At the r2SCAN meta-GGA level, RhCaP (space group No. 62) shows a charge-current spin polarization Pj (majority spin positive) of 0.0 %, a smallest principal plasma frequency of 1.83 eV, a highest Drude plasma frequency along any direction of 3.63 eV, a resistivity–mean free path product of 20.7 10⁻¹⁶ Ω m², a ρλ along the best axis of 14.1 10⁻¹⁶ Ω m² and a highest ρλ among the transport axes of 43.0 10⁻¹⁶ Ω m².
According to r2SCAN meta-GGA, IrLu2GeTe (space group No. 160) has a charge-current spin polarization Pj (majority spin positive) of 0.0 %, a smallest principal plasma frequency of 0.92 eV, a highest Drude plasma frequency along any direction of 3.99 eV, a resistivity–mean free path product of 21.9 10⁻¹⁶ Ω m², a ρλ along the best axis of 15.3 10⁻¹⁶ Ω m² and a highest ρλ among the transport axes of 150.0 10⁻¹⁶ Ω m².
At the r2SCAN meta-GGA level, D022 Pd3Nb (space group No. 139) shows a charge-current spin polarization Pj (majority spin positive) of 0.0 %, a smallest principal plasma frequency of 3.61 eV, a highest Drude plasma frequency along any direction of 4.93 eV, a resistivity–mean free path product of 13.4 10⁻¹⁶ Ω m², a ρλ along the best axis of 11.5 10⁻¹⁶ Ω m² and a highest ρλ among the transport axes of 19.6 10⁻¹⁶ Ω m².
According to r2SCAN meta-GGA, Al2NaGe (space group No. 139) has a charge-current spin polarization Pj (majority spin positive) of 0.0 %, a smallest principal plasma frequency of 0.47 eV, a highest Drude plasma frequency along any direction of 5.30 eV, a resistivity–mean free path product of 25.5 10⁻¹⁶ Ω m², a ρλ along the best axis of 17.1 10⁻¹⁶ Ω m² and a square root of the Fermi-surface average of v_F² of 8.24 10⁵ m/s.
At the r2SCAN+rVV10 level, Tl5Cs3 (space group No. 63) shows a charge-current spin polarization Pj (majority spin positive) of 0.0 %, a square root of the Fermi-surface average of v_F² of 2.89 10⁵ m/s, a smallest principal plasma frequency of 1.47 eV, a resistivity–mean free path product of 51.6 10⁻¹⁶ Ω m², a ρλ along the best axis of 40.1 10⁻¹⁶ Ω m² and a highest ρλ among the transport axes of 70.9 10⁻¹⁶ Ω m².
At the r2SCAN+rVV10 level, Sn2NaAs2 (space group No. 166) shows a charge-current spin polarization Pj (majority spin positive) of 0.0 %, a square root of the Fermi-surface average of v_F² of 4.84 10⁵ m/s, a smallest principal plasma frequency of 1.97 eV, a resistivity–mean free path product of 33.9 10⁻¹⁶ Ω m², a ρλ along the best axis of 28.4 10⁻¹⁶ Ω m² and a highest ρλ among the transport axes of 55.2 10⁻¹⁶ Ω m².
According to r2SCAN meta-GGA, Ni4Ba3P4H2 (space group No. 99) has a charge-current spin polarization Pj (majority spin positive) of 0.0 %, a smallest principal plasma frequency of 0.31 eV, a highest Drude plasma frequency along any direction of 4.81 eV, a resistivity–mean free path product of 15.1 10⁻¹⁶ Ω m², a ρλ along the best axis of 10.1 10⁻¹⁶ Ω m² and a highest ρλ among the transport axes of 959.8 10⁻¹⁶ Ω m².
At the r2SCAN+rVV10 level, NbPS (space group No. 71) shows a charge-current spin polarization Pj (majority spin positive) of 0.0 %, a square root of the Fermi-surface average of v_F² of 3.09 10⁵ m/s, a smallest principal plasma frequency of 1.72 eV, a resistivity–mean free path product of 23.2 10⁻¹⁶ Ω m², a ρλ along the best axis of 18.4 10⁻¹⁶ Ω m² and a highest ρλ among the transport axes of 47.4 10⁻¹⁶ Ω m².
At the r2SCAN meta-GGA level, Ni3BiS3 (space group No. 5) shows a charge-current spin polarization Pj (majority spin positive) of 0.0 %, a smallest principal plasma frequency of 1.21 eV, a highest Drude plasma frequency along any direction of 2.07 eV, a resistivity–mean free path product of 39.4 10⁻¹⁶ Ω m², a ρλ along the best axis of 31.2 10⁻¹⁶ Ω m² and a highest ρλ among the transport axes of 75.3 10⁻¹⁶ Ω m².
According to r2SCAN meta-GGA, Pd2Te (space group No. 63) has a charge-current spin polarization Pj (majority spin positive) of 0.0 %, a smallest principal plasma frequency of 3.65 eV, a highest Drude plasma frequency along any direction of 4.86 eV, a resistivity–mean free path product of 14.4 10⁻¹⁶ Ω m², a ρλ along the best axis of 10.6 10⁻¹⁶ Ω m² and a highest ρλ among the transport axes of 18.0 10⁻¹⁶ Ω m².
At the r2SCAN meta-GGA level, ordered Ta0.5Nb0.5B2 (space group No. 63) shows a charge-current spin polarization Pj (majority spin positive) of 0.0 %, a smallest principal plasma frequency of 8.16 eV, a highest Drude plasma frequency along any direction of 8.26 eV, a resistivity–mean free path product of 6.7 10⁻¹⁶ Ω m², a ρλ along the best axis of 6.6 10⁻¹⁶ Ω m² and a highest ρλ among the transport axes of 6.8 10⁻¹⁶ Ω m².
At the r2SCAN meta-GGA level, Pd2CaGe2 (space group No. 139) shows a charge-current spin polarization Pj (majority spin positive) of 0.0 %, a smallest principal plasma frequency of 5.28 eV, a highest Drude plasma frequency along any direction of 5.84 eV, a resistivity–mean free path product of 11.2 10⁻¹⁶ Ω m², a ρλ along the best axis of 11.0 10⁻¹⁶ Ω m² and a highest ρλ among the transport axes of 11.5 10⁻¹⁶ Ω m².